DFT results

Compound & Symmetry & Method & Remark & Result \\
\hline
LiMgPt$_{2}$Sb$_{2}$ & P$\bar{4}$m2 & r2SCAN & - & magnetic moment 0.00 μB/formula unit \\
Cu2O(SO4) & C2/m & PBE & in its own antiferromagnetic order & total magnetic moment per formula unit 0.00 μB \\
HfGeO$_{4}$ & I4$_{1}$md & r2SCAN & - & total spin moment 0.00 μB/formula unit \\
Cs$_{2}$TiTe$_{3}$ & Cmcm & r²SCAN+rVV10 & - & total magnetic moment 0.00 μB per formula unit \\
MgReS$_{4}$ & Cmmm & TPSS & another spin order may be lower & total magnetic moment per formula unit 0.81 μB \\
TlDyO$_{2}$ & R$\bar{3}$m & HSE06 & 4f moments left out & magnetic moment 0.00 μB per formula unit \\
VSe & P6$_{3}$/mmc & HSE03 & not the ground state & total magnetic moment 2.93 μB/formula unit \\
HfFeNO & R3m & rSCAN & another spin order may be lower & magnetic moment 3.0 μB/formula unit \\
L12 Fe$_{3}$Ge & - & PW91 & - & magnetic moment per formula unit 6.21 μB \\
Ca$_{7}$V$_{4}$O$_{17}$ & R$\bar{3}$m & r2SCAN & - & total spin moment per formula unit 0.00 μB \\
CaVSbO$_{6}$ & P3 & r2SCAN & - & magnetic moment per formula unit 0.00 μB \\
LaMn$_{2}$AlGaB & P4mm & LDA & another spin order may be lower & magnetic moment per formula unit 1.87 μB \\
Ba2HgCdO4 & P4/mmm & r2SCAN & - & net magnetisation per formula unit 0.00 Bohr magnetons \\
ScZr$_{2}$Ni & P4mm & r2SCAN & - & magnetic moment 0.00 μB per formula unit \\
KC3O4N3 & C2/c & r²SCAN+rVV10 & - & net magnetic moment 0.00 μB per formula unit \\
Ca2NbO4 & Pbam & r2SCAN & - & magnetic moment 0.00 μB per formula unit \\